Computed values

a Fd-3m ScNi2(111)/F-43m CdSe(110) stack was studied in r2SCAN+rVV10, where its minimum interfacial distance equals 2.35 Å and its interface dipole equals -0.60 eV.

a P-3m1 Sb2Te(0001)/P6_3/mmc MoSe2(0001) stack was studied in r2SCAN+rVV10, where its minimum interfacial distance equals 3.54 Å and its interface dipole equals 0.0737 eV.

Within r2SCAN+rVV10, an I4_1md NbAs(001)/R-3m PdCoO2(0001) stack is found to have a minimum interfacial distance of 2.51 Å.

a Pm-3m NiAl(110)/P2_1/c HfO2(10-1) stack was studied in r2SCAN+rVV10, where its minimum interfacial distance equals 1.81 Å and its interface dipole equals 1.14 eV.

a P6_3/mmc Cr2AlC(0001)/Fm-3m PbSe(111) stack was studied in r2SCAN+rVV10, where its minimum interfacial distance equals 2.39 Å.

Within r2SCAN+rVV10, a Fm-3m Rh(110)/Pna2_1 MgSiN2(010) stack is found to have a minimum interfacial distance of 2.04 Å and an interface dipole of 0.44 eV.

Within r2SCAN+rVV10, a Fd-3m C(100)/P-4m2 AlInP2(001) [zincblende (100)] stack is found to have a minimum interfacial distance of 1.82 Å.

a Pnnm CuSe2(010)/Pnma SnSe(100) stack was studied in r2SCAN+rVV10, where its minimum interfacial distance equals 3.06 Å and its interface dipole equals 0.576 eV.